Simulation summary

Formula  Symmetry  Theory  Lattice constant a [Å]  Lattice constant c [Å]  Density [g/cm³]  Mean distance to the nearest neighbour [Å]
Au3In2Sn  R32, #155  r2SCAN  6.431  11.33  11.53  2.835